Computed values

Task: estimate the r²SCAN+rVV10 result for Bi2O3 (bismuth oxide) in #8.
Answer: unit cell volume (10 atoms) 182.9 Å³

Q: What does rev-vdW-DF2 give for CrCl3 in C2/m?
A: The unit cell volume is 351.3 Å³ and the number of formula units Z is 4.

Task: estimate the r²SCAN+rVV10 result for Cu(SO2)4(AsF6)2 in #14.
Answer: unit cell volume 787.3 Å³ and number of atoms in the cell 54

Q: What does r2SCAN give for CrB-type calcium monosilicide in #63?
A: The unit cell volume (Z = 4) is 189.6 Å³.

Q: What does r2SCAN give for Ga3Sc5N7P in #156?
A: The unit cell volume (16 atoms) is 229.2 Å³.

Q: What does optB86b-vdW give for HfH2Br2 in #115?
A: The unit cell volume (Z = 1) is 90.90 Å³ and the volume per atom is 18.18 Å³.

Q: What does MACE-MPA-0 (machine-learned potential) give for GeTiO3 in Amm2?
A: The unit cell volume (10 atoms) is 125.2 Å³ and the volume per atom is 12.52 Å³.

Q: What does r2SCAN give for La2PdGe in P21/m?
A: The unit cell volume is 215.8 Å³ and the number of formula units Z is 2.